DFT results

formula  symmetry  system  method  remark  result  measured
C2H7N3O2  P-1  at a pressure of 1 GPa  HSE06+D3(BJ)  -  mean electron effective mass 2.97 m_e  -
C6H14N2  P2_1/c  -  r2SCAN+rVV10  -  electron density of states mass 2.1 m_e; effective density of conduction states at 300 K 7.7e+19 per cm³; distance to the next conduction band 0.00 eV; hole mass 2.6 m_e; hole density of states mass 6.6 m_e; effective density of valence states at 300 K 4.2e+20 per cm³  -
MnO4V  Pc  -  r2SCAN+U  -  energy above hull 43 meV/atom; density 4.66 g/cm³  -
Zr2Pt9Zn  P4/mmm  -  r²SCAN  -  nearest neighbours (Pt–Pt) 2.77 Å; nearest neighbours (Pt–Zn) 2.77 Å; nearest neighbours (Zr–Pt) 2.79 Å  -
SrBOF3  P21/c  at 300 K  r²SCAN  -  cubic forces at classical thermal displacements percent of harmonic 13; four phonon percent of heat carrying phonons scattering 13; tunnelling percent of conductivity 18  -
C14 Laves phase Fe2Ti  P6_3/mmc  (10-10)-oriented surface, outermost layer Ti2Fe, subsurface 2 Fe  r²SCAN  -  outer atoms move out from slab middle (Ti) -0.15 Å; outer atoms move out from slab middle (Fe) 0.09 Å  -
InAs1−xPx (x = 0.375)/InAs1−xPx (x = 0.875) heterostructure, strained to InAs0.25P0.75 (001)  -  -  HSE06 + spin-orbit coupling  -  electron barrier from the first layer into the second 0.228 eV; hole barrier from the first layer into the second 0.272 eV; calculated first layer's gap 0.688 eV; calculated second layer's gap 1.19 eV  -
AgIrY2  Fm-3m  -  r²SCAN  -  volume 21.5 Å³/atom  -
P2Pd2Y  P4/nmm  -  PET-OMat-S (machine-learned potential)  -  volume 17.2 Å³/atom  -
cubic YMg(100)/tetragonal InGaP2(100) [zincblende (110)] junction  -  -  r2SCAN+rVV10  -  shortest distance across 2.73 Å; interface dipole -1.83 eV  -
C16 Zr2Ni  I4/mcm  -  rVV10  -  density of states within about 0.2 eV of the Fermi level 1.109 states/eV per atom  -
SrAl2(P2O7)2  P-1  -  r²SCAN  -  strongest infrared line 1015 cm-1; strongest infrared line's intensity 1756 km/mol; total infrared intensity 15756 km/mol; highest polar longitudinal frequency 1308 cm-1  -
trigonal Ni2In3(10-10)/tetragonal ZnSnAs2(110) junction  -  -  r2SCAN+rVV10  -  shortest distance across 2.31 Å; interface dipole -0.47 eV  -
Ag2AsSbTe4  P2/m  -  r2SCAN+rVV10  -  resistivity times mean free path along worst axis 32.7 ×10⁻¹⁶ Ω m²  -
Al(111) on Sr-ended SrVO3(001) (cubic perovskite structure)  -  -  r2SCAN+rVV10  -  spacing 2.46 Å  -
BaCl6NaSc  P-31c  -  r2SCAN+rVV10  -  field gradient Vzz (Cl) 5.48 ×10²¹ V/m²; field gradient's asymmetry (Cl) 0.41; quadrupole coupling size (Cl) 10.8 MHz; highest NQR line (Cl) 5.56 MHz  -
AlAsInP  P3m1  -  PET-MAD-S 1.6+D3(BJ) (machine-learned potential)  -  shear modulus (Hill average) 33.14 GPa; Young's modulus (Hill average) 85.59 GPa; elastic constant C11 114.6 GPa; elastic constant C12 51.10 GPa; elastic constant C13 35.08 GPa; elastic constant C33 144.1 GPa  -
GaMgRh4Sc2  P4/mmm  -  r²SCAN  -  resistivity rise at 300 K 0.37 % per K; resistivity at 77 K 1.1 μΩ cm; resistivity of 8nm wire along best of three axes at 300 K 22 μΩ cm; current weighted mean free path at 300 K 22 nm; Drude lifetime at 300 K 32 fs; electronic thermal conductivity by Wiedemann Franz at 300 K 93 W/(m K)  -
hexagonal AlB2(10-12)/cubic InP(100) interface, lattice match 2  -  -  r2SCAN+rVV10 with HSE06 band edges  this method failed a lab check: a barrier's change between two metals on one substrate  electron barrier 0.437 eV; hole barrier 0.945 eV  -
BaI4O12Pd  P1  electrons as charge carriers  HSE06 + spin-orbit coupling  -  Seebeck coefficient at 900 K (doping 1e+18 per cm³) -750 μV/K; Seebeck coefficient at 900 K (doping 1e+19 per cm³) -552 μV/K; Seebeck coefficient at 900 K (doping 1e+20 per cm³) -353 μV/K; Seebeck coefficient at 900 K (doping 1e+21 per cm³) -147 μV/K  -
Ca3Al2As4  Pnnm  at 300 K  r²SCAN  -  lattice thermal conductivity 4.2 W/(m K); isotopically pure lattice thermal conductivity 4.2 W/(m K); lattice thermal conductivity in 100 nm grains 3.0 W/(m K); lattice thermal diffusivity 2.6 mm²/s; isochoric heat capacity 1.59 MJ/(m³ K); heat capacity weighted anharmonic linewidth percent of frequency 1.1  -
padmaite (BiPdSe)  -  -  PBEsol + spin-orbit coupling  -  superconducting temperature at other mu star (0.10) 0.49 K; superconducting temperature at other mu star (0.16) 0.00 K  -
NbNi2Ir  Pmmn  -  r²SCAN  -  nearest neighbours (Ni–Ir) 2.55 Å; nearest neighbours (Nb–Ni) 2.65 Å  -
Pd6GaAl  Cmmm  -  r²SCAN  -  colour CIELAB (L*) 81; colour CIELAB (a*) 0.00; colour CIELAB (b*) 4; colour CIELAB (C*) 4  -
O9PaSr3Ti2  P-3m1  -  r²SCAN  -  sizes of spin moments (with spin-orbit coupling, Ti) 0.33 μB; net spin moment (with spin-orbit coupling) 0.99 μB per formula unit  -
CsCl-type HgLa  -  -  r²SCAN  -  bulk modulus 56 GPa  -
Cu(001)/SnO2(101) stack  -  -  r2SCAN+rVV10 with HSE06 band edges  -  electron barrier 0.03 eV  Cu on SnO2: Schottky barrier for electrons = 0.47 eV (298 K, photoresponse)
MoRhZr2  Fm-3m  -  r²SCAN  metallic, and in good metals electrons carry most of the heat  electronic thermal conductivity by Wiedemann Franz at 300 K 52 W/(m K); bulk over shear modulus 2.34; longitudinal sound speed 5.45 km/s; transverse sound speed 2.85 km/s; mean sound speed 3.18 km/s; Debye temperature 363 K; minimum lattice thermal conductivity 0.91 W/(m K)  -
YMnCoGe2  I-4m2  -  r2SCAN + spin-orbit coupling  -  orbital moments (spins along c, Co) 0.063 μB  -
F-43m LiAlSi(110) on F-43m GaAs(110)  -  -  r2SCAN+rVV10 with HSE06 band edges  -  valence offset (film less substrate) 0.709 eV; conduction offset (film less substrate) -0.133 eV  -
BeCl4Cs2  Pnma  -  r2SCAN+rVV10  -  volume 29.9 Å³/atom  -
O8P2SrZr  P-1  evaluated at temperature T = 300 K  r²SCAN  -  lattice thermal conductivity within one 100 nm grain (a) 1.9 W/(m K); lattice thermal conductivity within one 100 nm grain (b) 1.4 W/(m K); lattice thermal conductivity within one 100 nm grain (c) 1.4 W/(m K)  -